Computed values

monoclinic thallium radium vanadium sulfide (TlRaVS4) (space group No. 11) / r2SCAN+rVV10 / calculated min. direct gap (incl. SOC) 1.93 eV
trigonal strontium lanthanum antimonide (Sr2LaSb2) (space group No. 164) / r2SCAN+rVV10 / unscreened Drude ħω_p 1.85 eV / minimum principal-axis bare plasma energy ħω_p,min 1.70 eV / position of the lowest plasmon resonance 12.14 eV / fraction of incident sunlight absorbed by an opaque specimen 68 % / T_lum (film thickness 10 nm) 37 % / hyperbolic spectral bandwidth Δ(ħω) 0.00 eV
tetragonal Ti-Pd-Tl compound TiPd6Tl (space group No. 123) / r²SCAN / 400–700 nm absorption cross section per volume of a sphere in water in the small-particle limit 9.8 μm²/μm³ / 700–1350 nm absorption cross section per volume of a sphere in water in the small-particle limit 2.9 μm²/μm³
monoclinic potassium zirconium telluride (K2ZrTe3) (space group No. 14) / r2SCAN+rVV10 shifted to the HSE06 gap / refractive index for 589 nm light polarised at an angle of 8° to the a-axis 3.25 / refractive index at 589 nm for light polarized along b 3.32 / refractive index at 589 nm for light polarized nearly perpendicular to the ab plane 3.44
Zr2Rh3Si4 (space group Cmce) / r²SCAN / average volume per atom 15 Å³ per atom
cubic cesium rubidium gallium fluoride (Cs2RbGaF6) (space group No. 225) / r²SCAN / electric field gradient Vzz at Cs 0.00 ×10²¹ V/m² / electric field gradient Vzz at Rb 0.00 ×10²¹ V/m² / electric field gradient Vzz at Ga 0.00 ×10²¹ V/m² / electric field gradient Vzz at F 7.71 ×10²¹ V/m² / fluorine electric field gradient (EFG) asymmetry parameter 0.00
Lu on CdSe(0001) / r2SCAN with HSE06 band edges (remark: this method failed a lab check: a barrier's change between two contacts on one III–V crystal; this method failed a lab check: a barrier's change between two nitrides or other such compounds on Si or Ge) / n-type SBH -0.42 eV / p-type SBH 1.83 eV
monoclinic vanadium chromium molybdenum germanide (VCr3Mo2Ge2) (space group No. 5) / HSE (remark: doubtful: it includes the strain energy of another functional's geometry) / ΔE_mix vs. R32 Cr3Mo3Ge2 and R32 V3Cr3Ge2 -2.840 meV/atom
Ba3Se2S (space group Immm) / r2SCAN+rVV10 / elastic shear modulus 24.5 GPa / elastic modulus (E) 61.6 GPa / lateral contraction ratio ν 0.26 / ρ_calc 4.77 g cm⁻³ / bulk modulus B 42.4 GPa / Ranganathan–Ostoja-Starzewski anisotropy index 1.1
Nd7VO4Se8 (space group Pbam) / HSE (remark: 4f levels left out) / calculated electronic band gap 2.3 eV
monoclinic ordered AgAlTe0.5Se1.5 (space group No. 5) / r2SCAN+rVV10 (remark: without LO-TO splitting) / highest Γ-point phonon frequency 358 1/cm
TaBeB (space group P63/mmc), (11-24) surface / r²SCAN / workfunction 4.5 eV